DFT results

According to DFT (r2SCAN), monoclinic Ag$_{5}$Br$_{5}$F$_{2}$ (C2/m, monoclinic) has an average volume of silver atoms by Bader partitioning of 19.0 Å^3, an average volume of bromine atoms by Bader partitioning of 30.2 Å^3 and an average volume of fluorine atoms by Bader partitioning of 14.3 Å^3.
According to r2SCAN+rVV10, monoclinic KHBr (C2/m, monoclinic) has an average volume of potassium atoms by Bader partitioning of 22.5 Å^3, an average volume of hydrogen atoms by Bader partitioning of 9.6 Å^3 and an average volume of bromine atoms by Bader partitioning of 47.0 Å^3.
According to r2SCAN+rVV10, triclinic RbPuGeS$_{4}$ (P$\bar{1}$, triclinic) has an average volume of rubidium atoms by Bader partitioning of 28.2 Å^3, an average volume of plutonium atoms by Bader partitioning of 20.5 Å^3, an average volume of germanium atoms by Bader partitioning of 12.2 Å^3 and an average volume of sulfur atoms by Bader partitioning of 31.0 Å^3.
At the r2SCAN+rVV10 level, tetragonal La2YCoBi (P4/mmm) shows an average volume of lanthanum atoms by Bader partitioning of 25.7 Å^3, an average volume of yttrium atoms by Bader partitioning of 19.0 Å^3, an average volume of cobalt atoms by Bader partitioning of 21.6 Å^3 and an average volume of bismuth atoms by Bader partitioning of 49.8 Å^3.
At the DFT (r2SCAN) level, cubic Fe$_{7}$GaN$_{2}$ (Fm$\bar{3}$m, cubic) shows an average volume of iron atoms by Bader partitioning of 11.2 Å^3, an average volume of gallium atoms by Bader partitioning of 14.6 Å^3 and an average volume of nitrogen atoms by Bader partitioning of 8.3 Å^3.
According to r2SCAN+U, monoclinic MnP$_{4}$O$_{12}$ (P2$_{1}$/c, monoclinic) has an average volume of manganese atoms by Bader partitioning of 6.4 Å^3, an average volume of phosphorus atoms by Bader partitioning of 2.9 Å^3 and an average volume of oxygen atoms by Bader partitioning of 15.3 Å^3.
According to r2SCAN+U+rVV10, monoclinic Na$_{2}$Co(H$_{2}$P$_{2}$O$_{7}$)$_{2}$·4H$_{2}$O (P2$_{1}$/m, monoclinic) has an average volume of sodium atoms by Bader partitioning of 8.6 Å^3, an average volume of cobalt atoms by Bader partitioning of 9.2 Å^3, an average volume of hydrogen atoms by Bader partitioning of 1.7 Å^3, an average volume of phosphorus atoms by Bader partitioning of 2.9 Å^3 and an average volume of oxygen atoms by Bader partitioning of 17.1 Å^3.
According to DFT (r2SCAN), tetragonal Ti$_{2}$CrCoRh$_{2}$Al$_{2}$ (P$\bar{4}$m2, tetragonal) has an average volume of titanium atoms by Bader partitioning of 9.4 Å^3, an average volume of chromium atoms by Bader partitioning of 13.9 Å^3, an average volume of cobalt atoms by Bader partitioning of 15.2 Å^3, an average volume of rhodium atoms by Bader partitioning of 23.5 Å^3 and an average volume of aluminum atoms by Bader partitioning of 7.4 Å^3.
According to DFT (r2SCAN), Mn3RhPt4 (Cmmm) has an average volume of manganese atoms by Bader partitioning of 10.1 Å^3, an average volume of rhodium atoms by Bader partitioning of 14.7 Å^3 and an average volume of platinum atoms by Bader partitioning of 18.0 Å^3.
According to DFT (r2SCAN), rhombohedral Au$_{4}$HgP$_{10}$ (R3m, rhombohedral) has an average volume of gold atoms by Bader partitioning of 22.6 Å^3, an average volume of mercury atoms by Bader partitioning of 21.6 Å^3 and an average volume of phosphorus atoms by Bader partitioning of 17.9 Å^3.
At the DFT (r2SCAN) level, orthorhombic La$_{3}$NiRh$_{2}$InSn$_{2}$ (Amm2, orthorhombic) shows an average volume of lanthanum atoms by Bader partitioning of 21.8 Å^3, an average volume of nickel atoms by Bader partitioning of 17.1 Å^3, an average volume of rhodium atoms by Bader partitioning of 24.6 Å^3, an average volume of indium atoms by Bader partitioning of 23.6 Å^3 and an average volume of tin atoms by Bader partitioning of 24.6 Å^3.
According to DFT (r2SCAN), tetragonal HfTi$_{5}$In$_{2}$ (I4/mmm, tetragonal) has an average volume of hafnium atoms by Bader partitioning of 23.3 Å^3, an average volume of titanium atoms by Bader partitioning of 15.3 Å^3 and an average volume of indium atoms by Bader partitioning of 25.8 Å^3.
At the DFT (r2SCAN) level, orthorhombic HfVCr (Imma, orthorhombic) shows an average volume of hafnium atoms by Bader partitioning of 15.9 Å^3, an average volume of vanadium atoms by Bader partitioning of 15.0 Å^3 and an average volume of chromium atoms by Bader partitioning of 17.0 Å^3.
According to DFT (r2SCAN), tetragonal MgMoRh$_{6}$ (P4/mmm, tetragonal) has an average volume of magnesium atoms by Bader partitioning of 4.9 Å^3, an average volume of molybdenum atoms by Bader partitioning of 12.3 Å^3 and an average volume of rhodium atoms by Bader partitioning of 15.9 Å^3.
At the DFT (r2SCAN) level, La2Pd6GaSi (Pmmn) shows an average volume of lanthanum atoms by Bader partitioning of 22.0 Å^3, an average volume of palladium atoms by Bader partitioning of 20.9 Å^3, an average volume of gallium atoms by Bader partitioning of 15.6 Å^3 and an average volume of silicon atoms by Bader partitioning of 13.5 Å^3.
According to r2SCAN+rVV10, heteromorphite (Pb$_{7}$Sb$_{8}$S$_{19}$) has an average volume of lead atoms by Bader partitioning of 24.9 Å^3, an average volume of antimony atoms by Bader partitioning of 22.3 Å^3 and an average volume of sulfur atoms by Bader partitioning of 27.2 Å^3.
According to DFT (r2SCAN), hexagonal Zr$_{6}$PdSn$_{2}$ (P$\bar{6}$2m, hexagonal) has an average volume of zirconium atoms by Bader partitioning of 18.6 Å^3, an average volume of palladium atoms by Bader partitioning of 26.4 Å^3 and an average volume of tin atoms by Bader partitioning of 30.3 Å^3.
At the DFT (r2SCAN) level, tetragonal TaPt$_{5}$Zn$_{4}$ (P4/mmm, tetragonal) shows an average volume of tantalum atoms by Bader partitioning of 13.0 Å^3, an average volume of platinum atoms by Bader partitioning of 18.4 Å^3 and an average volume of zinc atoms by Bader partitioning of 10.2 Å^3.
At the DFT (r2SCAN) level, monoclinic Y$_{4}$PdBi (P2$_{1}$/m, monoclinic) shows an average volume of yttrium atoms by Bader partitioning of 21.9 Å^3, an average volume of palladium atoms by Bader partitioning of 38.5 Å^3 and an average volume of bismuth atoms by Bader partitioning of 45.5 Å^3.
At the DFT (r2SCAN) level, hexagonal YMn4B (P6/mmm) shows an average volume of yttrium atoms by Bader partitioning of 15.5 Å^3, an average volume of manganese atoms by Bader partitioning of 15.2 Å^3 and an average volume of boron atoms by Bader partitioning of 11.4 Å^3.
According to r2SCAN+rVV10, hexagonal LaAuSb (P6$_{3}$/mmc, hexagonal) has an average volume of lanthanum atoms by Bader partitioning of 22.7 Å^3, an average volume of gold atoms by Bader partitioning of 25.7 Å^3 and an average volume of antimony atoms by Bader partitioning of 31.5 Å^3.
At the r2SCAN+rVV10 level, triclinic C$_{9}$H$_{22}$ClNO$_{6}$ (P$\bar{1}$, triclinic) shows an average volume of carbon atoms by Bader partitioning of 6.9 Å^3, an average volume of hydrogen atoms by Bader partitioning of 4.4 Å^3, an average volume of oxygen atoms by Bader partitioning of 15.4 Å^3, an average volume of nitrogen atoms by Bader partitioning of 8.2 Å^3 and an average volume of chlorine atoms by Bader partitioning of 33.1 Å^3.
According to DFT (r2SCAN), triclinic Y$_{3}$NbO$_{7}$ (P$\bar{1}$, triclinic) has an average volume of yttrium atoms by Bader partitioning of 12.5 Å^3, an average volume of niobium atoms by Bader partitioning of 8.9 Å^3 and an average volume of oxygen atoms by Bader partitioning of 14.2 Å^3.
At the r2SCAN+U level, monoclinic Cu$_{5}$MnF$_{12}$ (C2/m, monoclinic) shows an average volume of copper atoms by Bader partitioning of 9.1 Å^3, an average volume of manganese atoms by Bader partitioning of 9.7 Å^3 and an average volume of fluorine atoms by Bader partitioning of 12.8 Å^3.
According to DFT (r2SCAN), rhombohedral V$_{2}$PdN (R3m, rhombohedral) has an average volume of vanadium atoms by Bader partitioning of 9.3 Å^3, an average volume of palladium atoms by Bader partitioning of 18.0 Å^3 and an average volume of nitrogen atoms by Bader partitioning of 9.3 Å^3.
According to DFT (r2SCAN), trigonal TlPd$_{2}$Se$_{3}$ (P$\bar{3}$m1, trigonal) has an average volume of thallium atoms by Bader partitioning of 28.0 Å^3, an average volume of palladium atoms by Bader partitioning of 17.3 Å^3 and an average volume of selenium atoms by Bader partitioning of 26.4 Å^3.
According to DFT (r2SCAN), rhombohedral SrSc(BO$_{3}$)$_{2}$ (R$\bar{3}$, rhombohedral) has an average volume of strontium atoms by Bader partitioning of 17.2 Å^3, an average volume of scandium atoms by Bader partitioning of 8.3 Å^3, an average volume of boron atoms by Bader partitioning of 1.6 Å^3 and an average volume of oxygen atoms by Bader partitioning of 15.6 Å^3.
According to DFT (r2SCAN), Y2CuAl2 (C2/m) has an average volume of yttrium atoms by Bader partitioning of 17.6 Å^3, an average volume of copper atoms by Bader partitioning of 25.2 Å^3 and an average volume of aluminum atoms by Bader partitioning of 24.0 Å^3.
According to DFT (r2SCAN), tetragonal LaYIr$_{2}$P$_{2}$O$_{2}$ (P4mm, tetragonal) has an average volume of lanthanum atoms by Bader partitioning of 18.8 Å^3, an average volume of yttrium atoms by Bader partitioning of 13.4 Å^3, an average volume of iridium atoms by Bader partitioning of 18.8 Å^3, an average volume of phosphorus atoms by Bader partitioning of 18.0 Å^3 and an average volume of oxygen atoms by Bader partitioning of 13.0 Å^3.
At the r2SCAN+U+rVV10 level, monoclinic Rb$_{2}$InTiCl$_{6}$ (P2$_{1}$/c, monoclinic) shows an average volume of rubidium atoms by Bader partitioning of 28.1 Å^3, an average volume of indium atoms by Bader partitioning of 28.5 Å^3, an average volume of titanium atoms by Bader partitioning of 9.6 Å^3 and an average volume of chlorine atoms by Bader partitioning of 33.1 Å^3.
At the DFT (r2SCAN) level, orthorhombic Cd$_{2}$ZnS$_{3}$ (Imm2, orthorhombic) shows an average volume of cadmium atoms by Bader partitioning of 20.3 Å^3, an average volume of zinc atoms by Bader partitioning of 13.6 Å^3 and an average volume of sulfur atoms by Bader partitioning of 28.5 Å^3.
At the DFT (r2SCAN) level, monoclinic TlPm(SO$_{4}$)$_{2}$ (C2/m, monoclinic) shows an average volume of thallium atoms by Bader partitioning of 32.2 Å^3, an average volume of promethium atoms by Bader partitioning of 16.6 Å^3, an average volume of sulfur atoms by Bader partitioning of 3.6 Å^3 and an average volume of oxygen atoms by Bader partitioning of 17.7 Å^3.